DFT results

Crystal & Symmetry & Theory & Volume [Å³/atom] \\
\hline
Dy$_6$Mn$_{23}$ & Fm$\bar{3}$m, No. 225 & r2SCAN & 17.7 \\